DFT results

| Crystal | Symmetry | System | Method | Remark | Result |
|---|---|---|---|---|---|
| VK₂RbBr₆ | R3 | - | HSE06 | - | largest magnitude of the magnetisation integrated over one V-centred atomic sphere 1.85 μ_B |
| Ag2BeSiSe4 | I-4 | Se vacancy | r²SCAN with HSE06 band edges | - | (2+/0) defect level above the top of the valence band 0.55 eV; (2+/0) defect level below the bottom of the conduction band 1.89 eV; (0/1-) defect level above the top of the valence band 2.02 eV; (0/1-) defect level below the bottom of the conduction band 0.42 eV; (1-/2-) defect level above the top of the valence band 2.29 eV; (1-/2-) defect level below the bottom of the conduction band 0.15 eV |
| Ga₂Mg₄Ba | Cmmm | - | r2SCAN | - | spectral width of the indefinite-permittivity range 0.00 eV; mean imaginary dielectric constant ε₂ due to interband transitions at wavelengths of 800 to 2500 nm 31 |
| C₁₄H₁₄O₂S₂ | P1̄ | - | r²SCAN+rVV10 | - | incompressibility 12 GPa |
| niobium monosulfide | Pnma | - | r2SCAN | - | minimum Nb–S interatomic distance 2.49 Å |
| Na2MgGeSe4 | I-4 | at 1 GPa | HSE06 | without LO-TO splitting | highest Γ-point phonon frequency 316 cm-1 |
| orthorhombic PtSi(100) on monoclinic CuNbO₃(110) | - | - | r²SCAN+rVV10 | - | shortest film–substrate distance 1.64 Å; interface dipole 0.0780 eV |
| Mg₀.₉Y₀.₁O₁.₀₅/GaN gate stack | - | - | r2SCAN | a learned potential made the glass | ρ (insulator) 3.203 g/cm3; ε_∞ of the gate dielectric 3.020 |
| amorphous silicon magnesium aluminum oxide (Si₀.₅₂Mg₀.₃₇Al₀.₁₁O₁.₅₇₅) | - | - | r²SCAN+rVV10 | a learned potential made the glass | dielectric constant (electronic part) 2.48; total static dielectric constant 6.32 |
| Ag8Zn4Ga | C2/m | - | r2SCAN | - | shortest Zn–Zn bond length 2.64 Å; minimum Ag–Zn interatomic distance 2.73 Å; minimum Ag–Ga interatomic distance 2.77 Å; shortest Ag–Ag bond length 2.80 Å |
| NiV4S8 | C2/m | (31-2) surface, ending in half a plane of S over S and V, from the bulk band edges | r2SCAN | - | CBM depth below vacuum 5.33 eV |
| Pt₃Mo | Pmmn | - | PBEsol | - | volume per atom 15.0 Å^3/atom |
| Ga7AlO12 | P-1 | Mg on Al's site | r²SCAN with HSE06 band edges | further charges may be stable | emission linewidth at 300 K for electron capture by the 0 charge state 0.66 eV |
| ScLa₃Te₄ | Cmmm | - | r²SCAN+rVV10 | - | plasma energy 4.34 eV; rms band velocity at the Fermi level 5.65 ×10⁵ m/s; product of resistivity and mean free path 15.7 ×10⁻¹⁶ Ω m²; ω_p,min 4.27 eV; largest principal value of ω_p 4.39 eV; ρλ along the most favorable axis 15.3 ×10⁻¹⁶ Ω m² |
| PdAg₂F₈ | C2/m | - | r2SCAN | - | Neel temperature 21 K; magnetic transition temperature (MFA) 90 K; Curie–Weiss temperature -94 K; magnon bandwidth 50 meV; maximum spin wave speed c_max 19 km s⁻¹; lowest spin-wave speed c_min 3.1 km s⁻¹ |
| SnCu₂Sr | R3̄m | - | r2SCAN | - | plasma energy 4.54 eV; rms band velocity at the Fermi level 8.18 ×10⁵ m/s; product of resistivity and mean free path 20.4 ×10⁻¹⁶ Ω m²; ω_p,min 2.92 eV; largest principal value of ω_p 5.16 eV; ρλ along the most favorable axis 16.5 ×10⁻¹⁶ Ω m² |
| Sc5Ga2Ge | I4/mcm | - | r2SCAN | - | density 4.44 g/cm3 |
| Mg₄Sr₃Ge₄ | Immm | - | r2SCAN | - | interband ε_2 at 0.5 eV 1.5; interband ε_2 at 0.75 eV 1.7; interband ε_2 at 1 eV 2.0; interband ε_2 at 1.25 eV 3.8; interband ε_2 at 1.5 eV 8.2; interband ε_2 at 2 eV 18 |
| CrSnO4 | C2/m | - | HSE06 | - | theoretical bandgap 1.91 eV |
| Tl₃Er₅ | I4/mcm | - | r2SCAN | - | plasma energy 1.30 eV; rms band velocity at the Fermi level 2.20 ×10⁵ m/s; product of resistivity and mean free path 72.3 ×10⁻¹⁶ Ω m²; ω_p,min 1.20 eV; largest principal value of ω_p 1.48 eV; ρλ along the most favorable axis 56.7 ×10⁻¹⁶ Ω m² |
| Cd₄HgTe₅ | R3m | (112̄0) surface plane, top layer Cd4HgTe5, then Cd4HgTe5 | r²SCAN+rVV10 | - | isotropic part of the surface stress tensor (positive for tension) 0.3 N/m |
| TaW3 | Immm | - | r2SCAN | - | N_5d(E_F) of Ta in states/(eV·Ta atom) 0.27; N_5d(E_F) of W in states/(eV·W atom) 0.26 |
| YMnIr | Imma | - | r2SCAN | - | colour parameter L* 77; CIE 1976 a* coordinate 3; yellowness (b*) 3; colour coordinate C* (CIELAB) 5 |
| InSnTe | R-3m | - | r²SCAN+rVV10 | - | volume per atom 35.8 Å^3/atom |
| ZnMgSeS | P1 | +2.4% (001) biaxial strain, out-of-plane dimension fixed | r2SCAN | - | static ε_r 9.6 |
| KYb(BH4)4 | C2/c | - | r2SCAN | - | theoretical bandgap 0.91 eV |
| YRhInGa4 | P4/mmm | - | r2SCAN | - | position of the reflectivity dip 450 nm; R at the reflectance dip 49 % |
| B7N6P | R3m | - | PET-OMat-S (machine-learned potential) | - | volume per atom 6.6 Å^3/atom |
| lead metastannate | R3̄ | with the lattice vectors of CdSnO₃ | PBEsol | - | softest optical mode frequency at q = 0 (negative if unstable) 100.9 cm-1 |
| RbCs₃Po₂ | P4̄m2 | - | r²SCAN+rVV10 | - | formation energy -1.09 eV per atom |
| Mg6PtIn2 | P-62m | - | MACE-MPA-0 (machine-learned potential) | without LO-TO splitting | highest Γ-point phonon frequency 235 cm-1 |
| MgLa₂Ca | P4mm | with the lattice vectors of CaLa₂Zn | r2SCAN | - | mean nearest-neighbour distance 3.398 Å; average Mg-site bond length (8 nearest neighbors) 3.367 Å |